Simulation summary

Formula, Space group, Case, Theory, Remark, Result, expt.
Mg3Ni2Ge2, "Pbcm, no. 57", -, DFT-r2SCAN, -, resistivity times mean free path along worst axis 43.2 ×10⁻¹⁶ Ω m², -
Ca5Al2Sb6, Pbam, electrons, r2SCAN with spin–orbit coupling, "The undoped crystal's own electrons and holes change the coefficient by 10 μV/K or more up to 10¹⁹ per cm³ at 600 K and up to 10²⁰ at 900 K, and the second set's often at heavier doping and lower temperature too. Those values, of which some even have their sign reversed, hang on the gap, and on giving electrons and holes the same relaxation time. r2SCAN usually makes a gap too narrow. HSE06 gives these bands a gap of 0.55 eV", Seebeck coefficient at 300 K (doping 1e+18 per cm³) -478 μV/K; Seebeck coefficient at 300 K (doping 1e+19 per cm³) -285 μV/K; Seebeck coefficient at 300 K (doping 1e+20 per cm³) -104 μV/K; Seebeck coefficient at 300 K (doping 1e+21 per cm³) -12 μV/K, -
Y2Rh4IrB4, "Fmmm, no. 69", -, DFT-r2SCAN, -, interband ε2 (3 eV) 11; interband ε2 (5 eV) 8.4, -
Sr2Pt3O9, "I23, no. 197", -, DFT-r2SCAN, -, plasma frequency 0.46 eV; rms Fermi velocity 0.54 ×10⁵ m/s; resistivity times mean free path 148 ×10⁻¹⁶ Ω m²; spin polarisation of current -99 %, -
Ag4IrCu, "I422, no. 97", -, DFT-HSE06, -, lowest optical phonon at the zone centre (negative if imaginary) 42.18 cm⁻¹, -
K3Na2SnP3, "Cmce, no. 64", Na-on-Sn antisite (Na_Sn), DD-RSH-CAM, -, transition level above valence band (-1/-2) 1.51 eV; transition level below conduction band (-1/-2) 0.75 eV; transition level above valence band (-2/-3) 1.87 eV; transition level below conduction band (-2/-3) 0.39 eV, -
NbSi2 on AlAs(001), -, -, DFT-r2SCAN, -, interface energy 1.60 J/m², -
BaPbGeO4, "P2_12_12_1, no. 19", -, DFT-r2SCAN, -, "rms displacement at 298 K (Ge, a) 0.083 Å; rms displacement at 298 K (Ge, b) 0.090 Å; rms displacement at 298 K (Ge, c) 0.079 Å; rms displacement at 298 K (O, a) 0.116 Å; rms displacement at 298 K (O, b) 0.116 Å; rms displacement at 298 K (O, c) 0.122 Å", -
orthorhombic Bi2SiO5, "Cmc2_1, no. 36", -, "the study of doping limits (r2SCAN, against HSE06's band edges)", -, p-type doping limit above the valence-band top 1.24 eV, -
Sr3Ca12Mg, "P4/mmm, no. 123", -, DFT-r2SCAN, -, absorption of a small sphere in water (400 to 700 nm) 80 μm²/μm³; absorption of a small sphere in water (700 to 1350 nm) 6.1 μm²/μm³, -
La6CoZnIn2, "R-3, no. 148", -, DFT-r2SCAN, -, mean Bader basin volume (La) 28.3 Å³; mean Bader basin volume (Co) 22.7 Å³; mean Bader basin volume (Zn) 29.0 Å³; mean Bader basin volume (In) 34.9 Å³, -
Au6LiAg, "Cmmm, no. 65", uniaxial strain ε = +0.75% along [010], MACE-MPA-0 (machine-learned potential), -, lowest optical phonon at the zone centre (negative if imaginary) 45.64 cm⁻¹, -
BaF, "R-3m, no. 166", -, DFT-r2SCAN, -, shear modulus 11.8 GPa; Young's modulus 31.4 GPa; Poisson ratio 0.33; density 4.29 g/cm³; hydrostatic bulk modulus 31.5 GPa; universal anisotropy index 1.2, -
InSnO2, "R-3m, no. 166", -, DFT-PBEsol, -, bulk modulus 117 GPa, -
Rb2WF7, "Pmn2_1, no. 31", -, r2SCAN+U, -, electron density of states mass 19 m_e; effective density of conduction states at 300 K 2.1e+21 per cm³; distance to the next conduction band of its spin 0.00 eV; distance to the conduction bottom of the other spin 0.55 eV; hole mass 26 m_e; hole density of states mass 12 m_e, -
Ba2CaWO6, "I4/m, no. 87", hole trapped by its own lattice distortion, DFT-r2SCAN, -, trapping energy 0.68 eV; level above valence band 2.15 eV; distortion energy 1.47 eV, -
Pt2Ga2Al, "P-3m1, no. 164", -, DFT-r2SCAN, -, absorption of a small sphere in water (400 to 700 nm) 14 μm²/μm³; absorption of a small sphere in water (700 to 1350 nm) 9.1 μm²/μm³, -
LaIr2In2, "I4/mmm, no. 139", "(100) slab, 4.3 Å thick film", HSEsol+SOC, -, density of states within about 0.2 eV of the Fermi level 0.438 states/eV per atom, -
V4Mo2O13, P1, -, r2SCAN+U, -, volume 12.4 Å³/atom, -
KBOF2, "P2_1/c, no. 14", "Be substitutional on B (Be_B), at (0.08, 0.15, 0.18) on a 4e lattice site", r2SCAN with HSE06 band edges, -, zero phonon line (electron capture at charge 0) 5.87 eV; relaxation energy (electron capture at charge 0) 2.16 eV; mean phonon energy (electron capture at charge 0) 88 meV; lower bound on the Huang Rhys factor (electron capture at charge 0) 24.7; classical barrier to nonradiative capture (electron capture at charge 0) 1.59 eV; emission peak if radiative (electron capture at charge 0) 3.71 eV, -
AgIn5S8, F-43m, "Sr on Ag's site, in the growth that favours it most", r2SCAN with HSE06 band edges, -, formation energy with Fermi level in mid gap 0.47 eV, -
amorphous Mn0.56Co0.31Hf0.13, -, -, DFT-r2SCAN, a learned potential made the glass, density 8.371 g/cm³; mean coordination 12.25; mean bond length 2.722 Å; formation energy 0.027 eV/atom, -
CuCo2F6, P42/mnm, -, r2SCAN+U, -, mean Bader charge (Cu) 1.43 e; mean Bader charge (Co) 1.57 e; mean Bader charge (F) -0.76 e, -
EuAu2(SO4)4, C2/m, -, DFT-r2SCAN, -, net moment 0.30 μB/atom, -
La8GeSe3S4, R-3m, "(01-12) surface, ending in La4GeSeS2 over La4Se2S2 and, on the other side, ending in La4Se2S2 over La4GeSeS2", r2SCAN+rVV10, -, mean surface energy 0.80 J/m²; mean tensile surface stress averaged over directions 1.1 N/m, -
Ga3Al3P4As2, "Cm, no. 8", "neutral Ga-site vacancy (V_Ga) (site 3 of 3), 36-site supercell", optB88-vdW, doubtful, net spin moment of the cell 1.072 μB, -
Ca2SnO4, "Pbam, no. 55", Ca self-interstitial (Ca_i), r2SCAN with HSE06 band edges, further charges may be stable, zero phonon line (hole capture at charge 0) 3.02 eV; relaxation energy (hole capture at charge 0) 0.99 eV; mean phonon energy (hole capture at charge 0) 60 meV; lower bound on the Huang Rhys factor (hole capture at charge 0) 16.6; classical barrier to nonradiative capture (hole capture at charge 0) 1.04 eV; emission peak if radiative (hole capture at charge 0) 2.03 eV, -
Ca2Cu3Si, "Cm, no. 8", -, DFT-r2SCAN, -, elastic constant (C44) 32.9 GPa; elastic constant (C55) 31.6 GPa; elastic constant (C66) 35.2 GPa; elastic constant (C15) -1.7 GPa; elastic constant (C25) 11.3 GPa; elastic constant (C35) -12.9 GPa, -
BaRuZn2Ga, "P4/mmm, no. 123", "(100) slab, terminated by half a layer of BaZn over RuZnGa", DFT-r2SCAN, -, outer atoms move out from slab middle (Ba) -0.47 Å; outer atoms move out from slab middle (Zn) -0.01 Å, -
LuScCu2O2Te2, P4mm, -, DFT-r2SCAN, -, energy of formation -1.89 eV/atom, -
KCr3F9, "Amm2, no. 38", -, r2SCAN+U, -, states at the Fermi level 0.10 per eV per atom, -
cubic SnTe, -, -, DFT-HSE06, without spin-orbit coupling, theoretical band gap 0.20 eV, band gap 0.3 eV (NaCl type)